First-principles data

LiZrSe2 (P-3m1) was studied in r²SCAN, where its unit cell volume equals 80.92 Å³, its number of formula units Z equals 1 and its volume per atom equals 20.23 Å³.
Within HSE, NbLi3O4 (#215) is found to have a unit cell volume (8 atoms) of 90.80 Å³.
Within r²SCAN, TiHf2C3 (#164) is found to have a unit cell volume of 70.38 Å³ and a number of formula units Z of 1.
Ni2Si (P-62m) was studied in SevenNet-0 (machine-learned potential) (remark: doubtful: it relaxed to a cell whose proportions differ from the given one's by over 8%), where its unit cell volume (9 atoms) equals 100.6 Å³.
Pt3NiSi8 (#221) was studied in PET-OMAD-S (machine-learned potential), where its unit cell volume equals 182.1 Å³, its number of atoms in the cell equals 12 and its volume per atom equals 15.18 Å³.
Within PBE+U, Fe2Rb3F9 (#194) is found to have a unit cell volume (28 atoms) of 489.2 Å³ and a volume per atom of 17.47 Å³.
CsSrCuBr4 (P21/m) was studied in r2SCAN+rVV10, where its unit cell volume (Z = 2) equals 448.4 Å³ and its volume per atom equals 32.03 Å³.
WBO4 (#82) was studied in PET-OMat-S (machine-learned potential) (remark: doubtful: it relaxed to a cell whose proportions differ from the given one's by over 8%), where its unit cell volume (Z = 2) equals 188.8 Å³.
Within r²SCAN, LiSiB (F-43m) is found to have a unit cell volume (Z = 4) of 124.4 Å³.
ScBN2 (#155) was studied in rev-vdW-DF2, where its unit cell volume (hexagonal axes, 36 atoms) equals 411.6 Å³.
YN (F-43m) was studied in r²SCAN, where its unit cell volume equals 146.2 Å³ and its number of formula units Z equals 4.
NbO2 (#160) was studied in rVV10, where its unit cell volume (hexagonal axes) equals 113.4 Å³, its number of formula units Z equals 3 and its volume per atom equals 12.59 Å³.
In3Te2S (#164) was studied in MACE-MPA-0 (machine-learned potential), where its unit cell volume (6 atoms) equals 169.7 Å³ and its volume per atom equals 28.29 Å³.
SrTeO4 (R-3m) was studied in MACE-MPA-0 (machine-learned potential), where its unit cell volume (hexagonal axes) equals 242.6 Å³ and its number of formula units Z equals 3.
Within r2SCAN+D3(BJ)-ATM, NbTaZn4N6 (#8) is found to have a unit cell volume of 299.4 Å³ and a number of atoms in the cell of 24.
As (#221) was studied in LDA, where its unit cell volume equals 19.27 Å³ and its number of atoms in the cell equals 1.
Heusler InHfPd2 was studied in r²SCAN, where its unit cell volume equals 280.5 Å³ and its number of formula units Z equals 4.
Within HSE, CdZn2BeTe4 (#111) is found to have a unit cell volume of 229.1 Å³ and a number of formula units Z of 1.
Within r2SCAN+rVV10, SnCoNiCuS4 (#1) is found to have a unit cell volume (Z = 1) of 150.4 Å³.
zinc blende InP (#216) was studied in GFN1-xTB (tight binding), where its unit cell volume (8 atoms) equals 213.3 Å³ and its volume per atom equals 26.66 Å³.
Bi3SbTe2 (#15) was studied in r²SCAN (remark: doubtful: it relaxed to a cell whose proportions differ from the given one's by over 8%), where its unit cell volume (24 atoms) equals 798.6 Å³.
Within r²SCAN, NbTiSi (#129) is found to have a unit cell volume of 94.50 Å³ and a number of formula units Z of 2.
LiH (Fm-3m) was studied in GGA-PBE, where its unit cell volume (8 atoms) equals 64.41 Å³.
Within r²SCAN, SnZn2Rh4Si (#123) is found to have a unit cell volume (8 atoms) of 111.1 Å³.
CuB2C8N8 (#12) was studied in r2SCAN+rVV10, where its unit cell volume equals 558.6 Å³ and its number of atoms in the cell equals 38.
La2LiFrO4 (#63) was studied in r²SCAN, where its unit cell volume equals 578.2 Å³ and its number of formula units Z equals 4.
Within GGA-PBE, WP (#187) is found to have a unit cell volume of 29.31 Å³, a number of formula units Z of 1 and a volume per atom of 14.65 Å³.
Cd2AuAg7Sb (#8) was studied in MACE-MPA-0 (machine-learned potential), where its unit cell volume equals 422.2 Å³ and its number of atoms in the cell equals 22.
Within r²SCAN, Fe4Y4BC3 (#107) is found to have a unit cell volume of 361.6 Å³ and a number of atoms in the cell of 24.
chalcopyrite InCuSe2 was studied in r²SCAN, where its unit cell volume (Z = 4) equals 393.3 Å³ and its volume per atom equals 24.58 Å³.
Within rVV10, C14H8ClNO2 (#19) is found to have a unit cell volume (104 atoms) of 1075 Å³ and a volume per atom of 10.33 Å³.
Within optB86b-vdW, rock salt ScN (#225) is found to have a unit cell volume of 90.66 Å³ and a number of atoms in the cell of 8.